Simulation summary

* Hf2Pt9In [P4/mmm, No. 123]: r2SCAN unscreened plasma energy of free electrons 2.86 eV, least unscreened plasma energy over polarisations 2.54 eV, lowest plasmon 20.97 eV, sunlight absorbed by an opaque piece 43 %, daylight through a 10 nm film 11 %, width of hyperbolic range 0.00 eV
* K2ErYTe4 [P2/m, No. 10]: r2SCAN+rVV10 mean electron effective mass 0.52 m_e
* ordered Mg0.5Cd0.5O [R-3m, No. 166]: r2SCAN theoretical least direct gap 2.51 eV
* EuMo6S8 [R-3]: r2SCAN site moments (Eu) 6.64 μB
* Na2Ni2TeO6 [C2/m, No. 12]: PBE+U net magnetic moment 0.00 μB/atom
* CuGaCl4 [Pna2_1, No. 33]: r2SCAN energy above hull 0.0 meV/atom, cohesive energy 3.10 eV/atom, density 3.00 g/cm³
* ScAg5 [P4/mmm, No. 123]: r2SCAN formation energy -0.10 eV/atom
* orpiment (arsenic trisulfide), Cr replacing As, 4e site, x = 0.38, y = 0.18, z = 0.01, in the growth limit that most favours the defect: r2SCAN+rVV10 with HSE06 band edges formation energy with Fermi level at valence band top (charge +3) 2.24 eV, formation energy with Fermi level at valence band top (charge +2) 1.75 eV, formation energy with Fermi level at valence band top (charge +1) 1.31 eV, formation energy with Fermi level at valence band top (charge 0) 1.72 eV, formation energy with Fermi level at valence band top (charge -1) 3.69 eV, formation energy with Fermi level at valence band top (charge -2) 6.42 eV
* Ba3Pt4Al4 [Cmcm, No. 63]: r2SCAN mean Bader basin volume (Ba) 27.2 Å³, mean Bader basin volume (Pt) 37.1 Å³, mean Bader basin volume (Al) 8.3 Å³
* HfW3 [P4/mmm, No. 123]: HSE06 lowest optical phonon at the zone centre (negative if imaginary) 133.4 cm⁻¹
* olivine-type Mg2GeSe4, Mg vacancy, 4c site (0.23, 0.25, 0.5): r2SCAN with HSE06 band edges (remark: further charges may be stable) emission width at 300 K (electron capture at charge -1) 0.35 eV
* spinel copper thiochromite: r2SCAN mean Bader basin volume (Cu) 13.3 Å³, mean Bader basin volume (Cr) 9.4 Å³, mean Bader basin volume (S) 21.7 Å³
* Sc3PdIn3Ge2 [P-62m, No. 189]: r2SCAN (remark: metallic, and in good metals electrons carry most of the heat) bulk over shear modulus 2.56, longitudinal sound speed 4.54 km/s, transverse sound speed 2.30 km/s, mean sound speed 2.58 km/s, Debye temperature 283 K, minimum lattice thermal conductivity 0.69 W/(m K)
* Pa3UN7 [Cmcm, No. 63]: r2SCAN energy above hull 13 meV/atom, cohesive energy 7.17 eV/atom, density 10.97 g/cm³, formation energy with spin-orbit coupling -1.928 eV/atom
* Sr2CoRuSi2 [P-4m2]: r2SCAN+rVV10 (remark: metallic, and in good metals electrons carry most of the heat) bulk over shear modulus 1.20, longitudinal sound speed 4.20 km/s, transverse sound speed 2.64 km/s, mean sound speed 2.90 km/s, Debye temperature 301 K, minimum lattice thermal conductivity 0.64 W/(m K)
* TiRuO3 [R-3, No. 148]: PBEsol bulk modulus 247 GPa
* SrFeB [P4/nmm, No. 129]: r2SCAN+rVV10 mean Bader basin volume (Sr) 27.6 Å³, mean Bader basin volume (Fe) 12.4 Å³, mean Bader basin volume (B) 15.4 Å³
* Au4Cu3 [I4/mmm, No. 139]: optPBE-vdW theoretical band gap 0.00 eV
* HgGaPaCl6 [P-31c, No. 163]: r2SCAN+rVV10 theoretical band gap 0.95 eV
* BaIn4 [C2/m]: r2SCAN unscreened plasma energy of free electrons 3.64 eV, least unscreened plasma energy over polarisations 2.66 eV, lowest plasmon 10.66 eV, plasmonic quality −ε1/ε2 at 633 nm 0.14, sunlight absorbed by an opaque piece 35 %, daylight through a 10 nm film 17 %
* AgPd2AuF8 [P-1, No. 2]: r2SCAN+rVV10 elastic constant (C45) -3.8 GPa, elastic constant (C46) -4.4 GPa, elastic constant (C56) -4.9 GPa
* BaCu4TiO(PO4)4 [P42_12, No. 90], 600 K: r2SCAN lattice thermal conductivity within one 100 nm grain (a) 1.9 W/(m K), lattice thermal conductivity within one 100 nm grain (b) 1.9 W/(m K), lattice thermal conductivity within one 100 nm grain (c) 1.1 W/(m K)
* C17H17ClN2O3 [P-1, No. 2], F replacing O, Wyckoff site 2i, x = 0.21, y = 0.91, z = 0.35: HSE06 transition level above valence band (+1/0) 1.09 eV, transition level below conduction band (+1/0) 2.39 eV, transition level above valence band (0/-1) 2.27 eV, transition level below conduction band (0/-1) 1.21 eV
* K2ZrTiO6 [P2/m, No. 10], 2/2 SL: rMS-RPBEl (remark: doubtful) hole mass (harmonic mean over directions) 4.319 m_e